DFT results

Calculations on ZnGeAsP in I2_12_12_1, orthorhombic with r2SCAN yield a density of 4.78 g/cm³ and an energy above competing phases of 8 meV/atom. Calculations on IrCuAl in P3m1, trigonal with PBEsol yield a density of states within about 0.2 eV of the Fermi level of 0.434 states/eV per atom, a mean Fermi velocity of 5.558 10⁵ m/s, a shear modulus (Hill average) of 83.23 GPa, a Young's modulus (Hill average) of 218.7 GPa, an elastic constant C11 of 332.0 GPa and an elastic constant C12 of 132.6 GPa. Calculations on ordered Ga2Ge0.5Si0.5S2 in R3m, rhombohedral with r²SCAN+D4 yield a volume of 21.7 Å³ per atom. Calculations on Heusler LiPd2Ge in Fm-3m, cubic with PBE yield a volume of 14.1 Å³ per atom.